Compound, Method, Remark, Density [g/cm³]
a-Te53Si27As20, r²SCAN+rVV10, a learned potential made the glass, 4.53